Calculated properties

Q: What does r2SCAN+rVV10 give for rock-salt InTe(111)/tetragonal BaCu₂O₂(100) (remark: this method failed a lab check: work of separation)?
A: The ideal work of separation is 0.72 J/m².